- tetragonal Eu2GeO4 [#139]: r²SCAN+rVV10 (remark: the magnetic order is undecided) net magnetization 2.00 μ_B/atom
- BaTiOF4 [Pbcm]: DFT-r2SCAN calculated density 4.70 g/cm3, cohesive energy per atom 5.78 eV/atom